| crystal | space group | functional | reflectivity for light of wavelength 450 nm [%] | reflectivity for light of wavelength 550 nm [%] | reflectivity for light of wavelength 633 nm [%] | reflectivity for light of wavelength 650 nm [%] |
|---|---|---|---|---|---|---|
| MgCu4Sn | F-43m | r2SCAN | 67 | 73 | 76 | 77 |
| Sr2Pd5Cu2Bi | P4/mbm | r2SCAN | 51 | 54 | 55 | 55 |
| TaV5Mo4 | P4/mmm | r2SCAN | 56 | 59 | 59 | 59 |
| BaPtSi | P213 | r2SCAN | 48 | 47 | 42 | 42 |
| TaRh2 | C2/m | r2SCAN | 58 | 56 | 55 | 55 |
| ZrPd | Pmma | r2SCAN | 39 | 48 | 58 | 59 |
| Rh4Ge3Sb | Pm | r2SCAN | 48 | 52 | 51 | 51 |
| SrLaPdAu | Amm2 | r2SCAN | 45 | 46 | 44 | 44 |
| La2In2Ga | C2/m | r2SCAN | 49 | 49 | 49 | 49 |
| TmFe6Sn6 | P6/mmm | r2SCAN | 48 | 52 | 53 | 53 |
| LaAuAs | P3m1 | r2SCAN | 39 | 45 | 47 | 46 |
| SrPdGa2Ge | Cmcm | r2SCAN | 50 | 50 | 52 | 53 |
| LaPt4Au | F-43m | r2SCAN | 56 | 50 | 48 | 49 |
| NbFeCoAl | F-43m | r2SCAN | 55 | 53 | 51 | 51 |
| PtCu4Au5 | P4/mmm | r2SCAN | 53 | 63 | 68 | 70 |
| CaPd3Al | Cm | r2SCAN | 50 | 53 | 56 | 57 |